With r2SCAN+rVV10, we obtain for ScHCl2 (No. 194) a unit cell volume of 133.9 Å³ and a number of formula units Z of 2.
Calculations on SnIn5Ni2Sr2 (No. 5) with MACE-MPA-0 (machine-learned potential) yield a unit cell volume (Z = 2) of 503.6 Å³.
With DFT (r2SCAN), we obtain for Er5Pt3 (P63/mcm) a unit cell volume of 363.5 Å³ and a number of atoms in the cell of 16.
With DFT (r2SCAN), we obtain for PtGe (No. 194) a unit cell volume (Z = 2) of 68.52 Å³ and a volume per atom of 17.13 Å³.
Calculations on In5Ru6P (No. 71) with DFT (PBEsol) yield a unit cell volume of 372.9 Å³ and a number of atoms in the cell of 24.
With r2SCANh, we obtain for ZnSr15Ge16O48 (No. 8) a unit cell volume of 1736 Å³ and a number of atoms in the cell of 160.
Calculations on β-BiAsO4 with DFT-LDA yield a unit cell volume of 300.3 Å³ and a number of formula units Z of 4.
Calculations on Sn2SiSe4 (No. 7) with r2SCANh yield a unit cell volume of 443.4 Å³ and a number of formula units Z of 2.
Calculations on PbBeZn2Se4 (P3m1) with MACE-MPA-0 (machine-learned potential) yield a unit cell volume of 202.2 Å³ and a number of atoms in the cell of 8.
With DFT (PBEsol), we obtain for Bi2Ni2SrBa3O12 (No. 115) a unit cell volume of 266.1 Å³ and a number of formula units Z of 1.
With EAM (force field), we obtain for Al3Mg5 (No. 38) a unit cell volume (16 atoms) of 323.7 Å³.
With DFT (r2SCAN), we obtain for Sc2YO4 (No. 6) a unit cell volume (28 atoms) of 324.5 Å³.
With DFT (PBEsol), we obtain for Ca4AsSe2Cl (No. 139) a unit cell volume (Z = 2) of 404.0 Å³.
With DFT (PBE), we obtain for In2S3 (No. 9) a unit cell volume (Z = 4) of 545.3 Å³.
With DFT (r2SCAN), we obtain for GaSi2Ge (No. 160) a unit cell volume (hexagonal axes, Z = 3) of 217.1 Å³ and a volume per atom of 18.09 Å³.
Calculations on Ag2AlIn (Pmm2) with DFT (PBE) yield a unit cell volume of 77.19 Å³, a number of atoms in the cell of 4 and a volume per atom of 19.30 Å³.
With DFT (r2SCAN), we obtain for CaB6 (No. 221) a unit cell volume (7 atoms) of 70.91 Å³.
Calculations on Ca2SeO (No. 123) with RPBE+D3 yield a unit cell volume of 85.48 Å³ and a number of atoms in the cell of 4.
Calculations on BeW3B (No. 129) with DFT (PBE) yield a unit cell volume (10 atoms) of 121.9 Å³ and a volume per atom of 12.19 Å³.
Calculations on Pt12CrTi3 (No. 123) with DFT (r2SCAN) yield a unit cell volume of 240.5 Å³ and a number of atoms in the cell of 16.
With PET-MAD-S 1.6 (machine-learned potential), we obtain for Nb2TaN3 (C2/m) a unit cell volume (Z = 4) of 258.1 Å³.
Calculations on RhAgCs2Cl6 (No. 225) with DFT (r2SCAN) yield a unit cell volume of 1054 Å³ and a number of formula units Z of 4.
With DFT-LDA, we obtain for SnAgAu2 (No. 187) a unit cell volume (Z = 1) of 82.25 Å³ and a volume per atom of 20.56 Å³.
Calculations on Zn2RhV5 (No. 115) with DFT (r2SCAN) yield a unit cell volume (8 atoms) of 106.0 Å³.
Calculations on LuCl3 (No. 176) with DFT (PBEsol) yield a unit cell volume (8 atoms) of 189.7 Å³.
With PET-MAD-S 1.6 (machine-learned potential), we obtain for AlInGa6Sb8 (F-43m) a unit cell volume of 1904 Å³, a number of formula units Z of 4 and a volume per atom of 29.75 Å³.
With MACE-MPA-0 (machine-learned potential), we obtain for Ag2Ni6Rh7Al (No. 121) a unit cell volume (32 atoms) of 429.7 Å³.
With MACE-MPA-0 (machine-learned potential), we obtain for V6ZrHfGe4 (No. 38) a unit cell volume (24 atoms) of 373.9 Å³ and a volume per atom of 15.58 Å³.
Calculations on CrBiSe3 (No. 11) with r2SCAN+rVV10 yield a unit cell volume of 250.0 Å³ and a number of formula units Z of 2.
Calculations on LiNi3H4 (Pm-3m) with DFT (PBE) yield a unit cell volume of 51.00 Å³ and a number of atoms in the cell of 8.
Calculations on VLiCs2I6 (No. 164) with SevenNet-0 (machine-learned potential) yield a unit cell volume of 416.0 Å³ and a number of atoms in the cell of 10.
Calculations on CoMgF4 (No. 65) with DFT (PBEsol) yield a unit cell volume (Z = 2) of 135.4 Å³.